First-principles data

* Fe2MoSi (P4/mmm, No. 123): r2SCAN meta-GGA E_above_hull 198 meV atom⁻¹, E_coh 4.97 eV/atom, total density of states (TDOS) at E_F 0.25 per eV per atom, unenhanced Sommerfeld coefficient γ 2.32 mJ/(mol K²), D_calc 7.86 g/cm^3
* ZrTaV4 (I212121): PBEsol+DMFT Sommerfeld coefficient γ 28.848 mJ/(mol K²)
* Mg2IrAl3 (P63/mmc): r2SCAN meta-GGA E_above_hull 12 meV atom⁻¹, E_coh 4.04 eV/atom, total density of states (TDOS) at E_F 0.41 per eV per atom, unenhanced Sommerfeld coefficient γ 5.76 mJ/(mol K²), D_calc 5.36 g/cm^3, SOC-corrected formation energy -0.479 eV/atom
* NiZnAl4 (I41/amd, No. 141): r2SCAN meta-GGA E_above_hull 9 meV atom⁻¹, E_coh 3.68 eV/atom, total density of states (TDOS) at E_F 0.30 per eV per atom, unenhanced Sommerfeld coefficient γ 4.26 mJ/(mol K²), D_calc 4.01 g/cm^3
* WV2S6 (R-3): PBEsol+DMFT Sommerfeld coefficient γ 24.930 mJ/(mol K²)
* Hf2Fe7 (C2/m, No. 12): PBEsol+DMFT Sommerfeld coefficient γ 156.60 mJ/(mol K²)
* Mg3ZnO4 (Cmmm, No. 65): r2SCAN meta-GGA heat capacity at constant volume (50 K) 8.8 J/(mol K), heat capacity at constant volume (100 K) 43.2 J/(mol K), heat capacity at constant volume (200 K) 116.0 J/(mol K), heat capacity at constant volume (298 K) 152.8 J/(mol K), heat capacity at constant volume (600 K) 185.6 J/(mol K), heat capacity at constant volume (1000 K) 194.4 J/(mol K)
* Ce2AcPt4 (Immm, No. 71): r2SCAN meta-GGA E_above_hull 0.0 meV atom⁻¹, E_coh 6.09 eV/atom, total density of states (TDOS) at E_F 1.35 per eV per atom, unenhanced Sommerfeld coefficient γ 22.26 mJ/(mol K²), D_calc 12.66 g/cm^3, SOC-corrected formation energy -1.163 eV/atom
* BaCoCu2 (R-3m, No. 166): PBEsol+DMFT Sommerfeld coefficient γ 38.456 mJ/(mol K²)
* Ba2Sc2O5 (Pbam, No. 55): r2SCAN meta-GGA S_vib(50 K) 17.1 J/(mol K), S_vib(100 K) 59.4 J/(mol K), S_vib(200 K) 145.8 J/(mol K), S_vib(298 K) 214.2 J/(mol K), S_vib(600 K) 355.5 J/(mol K), S_vib(1000 K) 467.1 J/(mol K)
* Sr5Cu3 (I4/mcm, No. 140): r2SCAN meta-GGA E_above_hull 80 meV atom⁻¹, E_coh 2.56 eV/atom, total density of states (TDOS) at E_F 0.54 per eV per atom, unenhanced Sommerfeld coefficient γ 10.16 mJ/(mol K²), D_calc 3.95 g/cm^3
* ScRu4Ge3 (I4/mmm, No. 139): r2SCAN meta-GGA E_above_hull 0.0 meV atom⁻¹, E_coh 5.57 eV/atom, total density of states (TDOS) at E_F 0.20 per eV per atom, unenhanced Sommerfeld coefficient γ 3.84 mJ/(mol K²), D_calc 9.86 g/cm^3
* La2Rh2SiGeN2 (Imma, No. 74), under 2.5 GPa: PBEsol+DMFT Sommerfeld coefficient γ 6.128 mJ/(mol K²)
* Y4ScAl2 (R-3m, No. 166): r2SCAN meta-GGA E_above_hull 85 meV atom⁻¹, E_coh 4.17 eV/atom, total density of states (TDOS) at E_F 1.01 per eV per atom, unenhanced Sommerfeld coefficient γ 16.66 mJ/(mol K²), D_calc 4.02 g/cm^3
* Ag3Au3Al2 (Pmmm): r2SCAN meta-GGA E_above_hull 78 meV atom⁻¹, E_coh 3.41 eV/atom, total density of states (TDOS) at E_F 0.26 per eV per atom, unenhanced Sommerfeld coefficient γ 4.80 mJ/(mol K²), D_calc 11.99 g/cm^3, SOC-corrected formation energy -0.163 eV/atom
* Zr8O3N2 (C2/m, No. 12): r2SCAN meta-GGA E_above_hull 56 meV atom⁻¹, E_coh 6.83 eV/atom, total density of states (TDOS) at E_F 0.30 per eV per atom, unenhanced Sommerfeld coefficient γ 9.2 mJ/(mol K²), D_calc 6.93 g/cm^3